Formula, Symmetry, System, Theory, Remark, Lattice thermal conductivity in its best direction at 300 K by the Boltzmann equation in r2SCAN+U [W/(m K)], Mean lattice thermal conductivity with one isotope of each element at 300 K by the Boltzmann equation in r2SCAN+U [W/(m K)], Lattice thermal conductivity along a at 300 K by the Boltzmann equation in r2SCAN+U [W/(m K)], Lattice thermal conductivity along b at 300 K by the Boltzmann equation in r2SCAN+U [W/(m K)], Lattice thermal conductivity along c at 300 K by the Boltzmann equation in r2SCAN+U [W/(m K)]
CaV₄O₉, P4/n, temperature: 300, r2SCAN+U, without scattering by spins, 10.35, 8.42, 10.35, 10.35, 4.41